Simulation summary

Formula	Symmetry	Method	Remark	Result
AgVOF₄	P2₁/c	r2SCAN	-	total spin moment 0.00 μB per formula unit
NaAgBeGeO₄	Pc	HSE06	-	total magnetic moment 0.00 μB per formula unit
orthorhombic CaZrO3	Pnma	r2SCAN	-	magnetic moment 0.00 μB/formula unit
Hf₂SnV₂Se₁₀ (hafnium tin vanadium selenide)	P-3m1	LDA	another spin order may be lower	total spin moment 2.22 μB/formula unit
intermetallic Sr₃Ag₁₁	Immm	r2SCAN	-	total moment μ_tot 0.00 μB per formula unit
LaMnI (lanthanum manganese iodide)	P-3m1	r2SCAN+rVV10	-	total magnetic moment per formula unit 0.00 μB
intermetallic CoCu	C2/m	PBEsol	another spin order may be lower	total magnetic moment 1.54 μB per formula unit
iron germanium sulfide (Fe₂GeS₄)	P-42m	r2SCAN	-	magnetic moment 0.00 μB/formula unit
NbFeGe (niobium iron germanide)	Pnma	r2SCAN	-	total spin moment per formula unit 0.00 μB
LiMnS₂ (lithium manganese sulfide)	R-3m	PBE	not the ground state	net magnetic moment 3.99 μB per formula unit
lead metatantalate (PbTa₂O₆)	P-31m	r2SCAN+rVV10	-	total moment μ_tot 0.00 μB per formula unit
Y₆FeI₁₀ (yttrium iron iodide)	P-1	r2SCAN+rVV10	-	total magnetic moment per formula unit 2.00 μB
In₂TaIF₆	P-3	r2SCAN+rVV10	-	net magnetic moment 0.00 μB/formula unit
Co₂MnWP₂ (cobalt manganese tungsten phosphide)	Pmn2₁	PBEsol	another spin order may be lower	net magnetic moment 3.35 μB per formula unit
Sr4Cu3IrO12	Im-3m	r2SCAN	-	total magnetic moment per formula unit 0.00 μB
nitrosyl chloride (NOCl)	Pnma	r2SCAN+rVV10	-	magnetic moment 0.00 μB/formula unit
La4CuP4O	C2/m	r2SCAN+rVV10	-	magnetic moment per formula unit 0.00 μB
intermetallic Co₅Al₂	R-3m	r2SCAN	another spin order may be lower	net moment per formula unit 7.64 μB
Fr₂MnTe₂ (francium manganese telluride)	Ibam	r2SCAN+rVV10	-	total magnetic moment per formula unit 0.00 μB
CsYSc₄Zr₂N₈	P2₁/m	r2SCAN	-	total magnetic moment 0.00 μB per formula unit
copper aluminate (CuAl₂O₄)	I4₁/amd	r2SCAN+U+rVV10	-	magnetic moment 0.00 μB/formula unit
LiCe2N3	Immm	r2SCAN+rVV10	-	total moment μ_tot 0.00 μB per formula unit
chalcopyrite lithium indium telluride	-	r2SCAN	-	magnetic moment per formula unit 0.00 μB
intermetallic Fe₄Co₃Mn	Im-3m	r2SCAN+rVV10	another spin order may be lower	magnetic moment per formula unit 19.30 μB